First-principles data

1. lithium ditungstate [P-1, triclinic]: r2SCAN bulk modulus 64 GPa
2. HgCd4SeTe4 [I-4m2, tetragonal]: PET-OMAD-S (machine-learned potential) bulk modulus 42 GPa